- Ba6RhPtAg2 (P21/c): r²SCAN cell volume (20 atoms) 795.2 Å³
- Na4TeO5 (P-1): r²SCAN cell volume (20 atoms) 242.6 Å³
- TaCu2 (I4/mmm): SevenNet-0 (machine-learned potential) (remark: doubtful: it relaxed to a cell whose proportions differ from the given one's by over 8%) cell volume (6 atoms) 84.33 Å³
- hexagonal BaAl2O4 (P63): r2SCAN+rVV10 cell volume 823.8 Å³, number of formula units Z 8
- In4C2SSe (I-4): LDA cell volume 326.7 Å³, number of atoms in the cell 16
- intermetallic TmAl3 (Pm-3m): r²SCAN cell volume 74.11 Å³, number of formula units Z 1, volume per atom 18.53 Å³
- Ba2CuO2Cl (R-3m): r2SCAN+rVV10 cell volume (hexagonal axes) 443.0 Å³, number of formula units Z 3, volume per atom 24.61 Å³
- CuInSbO4 (Imma): r²SCAN cell volume 379.6 Å³, number of formula units Z 4
- Ta4ZnC2P (P-6m2): HSE cell volume (Z = 1) 111.0 Å³, volume per atom 13.88 Å³
- AgSbO3 (C2/m): r²SCAN cell volume (Z = 4) 283.4 Å³
- sodium silver telluride NaAg3Te2 (P21): GGA-PBE cell volume (12 atoms) 297.2 Å³
- CaAlSiN3 (P21): r2SCAN+D3(BJ) cell volume 138.8 Å³, number of formula units Z 2
- K2Be2O3 (P-1): r²SCAN cell volume (7 atoms) 111.2 Å³
- calcium lanthanum iron oxide CaLaFe2O6 (Pmn21): r²SCAN cell volume (20 atoms) 227.8 Å³, volume per atom 11.39 Å³
- Ge5Si7 (P3m1): PET-OMAD-S (machine-learned potential) cell volume (12 atoms) 252.2 Å³
- intermetallic NiAg8 (I4/mmm): r²SCAN cell volume (Z = 2) 297.2 Å³, volume per atom 16.51 Å³
- cesium potassium sodium telluride CsKNa2Te2 (P21/m): GGA-PBEsol cell volume 441.6 Å³, number of atoms in the cell 12, volume per atom 36.80 Å³
- intermetallic Ta14MoW (Cmmm): EAM (force field) cell volume 565.5 Å³, number of atoms in the cell 32
- Pt3Cu2ZnH2 (P4/mmm): GGA-PBEsol cell volume 86.48 Å³, number of formula units Z 1
- gamma′-Co4N: MACE-MPA-0 (machine-learned potential) cell volume 50.37 Å³, number of atoms in the cell 5
- Ni4GeSi (P4mm): HSE cell volume 69.49 Å³, number of formula units Z 1
- intermetallic Sc3Ni2Hg (P4/mmm): r²SCAN cell volume 104.8 Å³, number of atoms in the cell 6
- lanthanum platinum selenide La2PtSe (P4/mmm): mBEEF cell volume (4 atoms) 111.7 Å³
- CuAgIn4As2Te4 (C222): PET-OMat-S+D3(BJ) (machine-learned potential) cell volume (24 atoms) 732.3 Å³
- Cd2AlIn3Se8 (R-3m): r2SCAN+rVV10 cell volume (hexagonal axes) 1067 Å³, number of atoms in the cell 42
- microcline (KAlSi3O8): r²SCAN cell volume (Z = 2) 363.2 Å³
- NaLiCuW2O8 (P1): GGA-PBE cell volume 156.4 Å³, number of formula units Z 1, volume per atom 12.03 Å³
- scandium indium nitride Sc2InN3 (P-3m1): r²SCAN cell volume 71.24 Å³, number of atoms in the cell 6, volume per atom 11.87 Å³
- ZrMoTi2O8 (C222): SevenNet-l3i5 (machine-learned potential) cell volume (24 atoms) 314.0 Å³
- wurtzite HgSe (P63mc): SOGGA cell volume 114.6 Å³, number of atoms in the cell 4
- NaCaAlIrO6 (P4/n): r²SCAN cell volume 211.2 Å³, number of atoms in the cell 20
- palladium platinum germanide Pd2Pt2Ge (Pm): GGA-PBEsol cell volume 78.24 Å³, number of atoms in the cell 5, volume per atom 15.65 Å³